Simulation summary

Compound & Functional & Result \\
\hline
Cd(fluoropyrazine)(pyrazine)TaOF5 & r²SCAN-D4 & binding energy Eb of adsorbed CO2 45.5 kJ/mol; binding energy Eb of adsorbed C2H2 48.9 kJ/mol \\
[Mg(SiF6)(pyrazine)2]_n (ε = −1.5%) & r²SCAN-D4 & binding energy Eb of adsorbed CO2 48.9 kJ/mol; binding energy Eb of adsorbed C2H2 50.6 kJ/mol; Eb(Xe) 30.4 kJ/mol \\
pyrazine-bridged coordination polymer [Zn(SiF6)(C4H4N2)2] & r²SCAN-D4 & binding energy Eb of adsorbed CO2 51.1 kJ/mol; binding energy Eb of adsorbed C2H2 53.5 kJ/mol; Eb(Xe) 31.3 kJ/mol \\